DFT results

With GGA-PBEsol, we obtain for Ca3EuBi2Sb4 [Cm] a mean nearest-neighbour (NN) distance of calcium for a coordination number of 8 of 3.319 angstrom and a mean nearest-neighbour (NN) distance of europium for a coordination number of 8 of 3.323 angstrom.